First-principles data

Crystal, Symmetry, Theory, Result
tetragonal CuAl3, I4/mmm, PBEsol, unit cell volume 117.8 Å³; number of formula units Z 2
hexagonal LaY, P-6m2, LDA, unit cell volume (Z = 1) 62.84 Å³; volume per atom 31.42 Å³
rhombohedral PtAuSn6, R-3, HSE06, "unit-cell volume (hexagonal axes, 24 atoms) 595.7 Å³; volume per atom 24.82 Å³"
K2YbCl4, I4/mmm, PET-OMat-S (machine-learned potential), conventional cell volume (Z = 2) 441.5 Å³
cubic Sn3Se4, I-43d, PBE, unit cell volume 697.5 Å³; number of formula units Z 4; volume per atom 24.91 Å³
rhombohedral BaPbF4, R-3m, HSE06, "volume of the conventional unit cell (hexagonal axes, Z = 3) 337.0 Å³"
Ca6PdSb2Au3, Immm, MACE-MPA-0 (machine-learned potential), unit-cell volume (Z = 2) 618.0 Å³; volume per atom 25.75 Å³
orthorhombic Ti2Ta2Zn, Fmmm, r²SCAN, unit cell volume 338.2 Å³; number of atoms in the cell 20; volume per atom 16.91 Å³
monoclinic K2Na2Ag2SbBi, Pm, SevenNet-l3i5 (machine-learned potential), volume of the conventional unit cell 255.4 Å³; number of formula units Z 1; volume per atom 31.92 Å³
MgAgGaSe2S, P1, HSE06, conventional cell volume (12 atoms) 293.2 Å³
trigonal Nb2V2CN3, P3m1, r²SCAN, unit cell volume (Z = 1) 77.85 Å³
orthorhombic NaHg2NiF7, Imma, PBE+U, cell volume (Z = 4) 659.1 Å³
trigonal Sr2CdO3, P-3m1, SevenNet-0 (machine-learned potential), cell volume 96.96 Å³; number of atoms in the cell 6; volume per atom 16.16 Å³
orthorhombic Hf4CN, Cmmm, SevenNet-l3i5 (machine-learned potential), cell volume V (12 atoms) 191.4 Å³
HfTi2SiC4, P3m1, BEEF-vdW, conventional cell volume (Z = 1) 105.5 Å³
CaTcF6, Fm-3m, r²SCAN, conventional cell volume 583.3 Å³; number of formula units Z 4
cubic Ga4Sb3P, P-43m, PBE, volume of the conventional unit cell 220.8 Å³; number of formula units Z 1
tetragonal CrSn2, I4/mmm, HSE06, conventional cell volume (6 atoms) 109.4 Å³
monoclinic C14H24Si2, C2/m, r2SCAN+D3(BJ), volume of the unit cell 760.3 Å³; number of formula units Z 2
ThHf2O6, P-31m, PBE0, volume of the unit cell (9 atoms) 126.8 Å³; volume per atom 14.09 Å³
HgGa2Se2Te2, C2, HSE06, volume of the unit cell 413.9 Å³; number of atoms in the cell 14
orthorhombic AlTa2O6, Cmmm, r2SCANh, volume of the unit cell (36 atoms) 383.4 Å³
V2NP, R-3m, PET-OMat-S (machine-learned potential), "unit cell volume (hexagonal axes, Z = 3) 134.9 Å³"
wurtzite lithium fluoride, P63mc, WC, unit cell volume 41.81 Å³; number of formula units Z 2
cubic Rb2LiMoCl6, Fm-3m, r2SCAN+U+rVV10, cell volume V 994.4 Å³; number of atoms in the cell 40
GaAl2BP4, Cm, MACE-MPA-0 (machine-learned potential), cell volume 584.2 Å³; number of atoms in the cell 32
ilmenite magnesium metastannate, -, BLYP, volume of the conventional unit cell (hexagonal axes) 370.5 Å³; number of formula units Z 6
orthorhombic Ag3B5O9, P212121, r²SCAN, unit cell volume 699.0 Å³; number of formula units Z 4
monoclinic KMnNpSe3, P21/m, r2SCAN+rVV10, unit-cell volume 353.4 Å³; number of atoms in the cell 12; volume per atom 29.45 Å³
tetragonal Zn2GeS4, I-4, r2SCAN+rVV10, volume of the unit cell (14 atoms) 283.9 Å³
Li7Ni5V6O24, P-1, r2SCAN+U, unit cell volume (42 atoms) 409.5 Å³
monoclinic Sc7GaN8, C2/m, PET-OMat-S (machine-learned potential), cell volume 363.1 Å³; number of formula units Z 2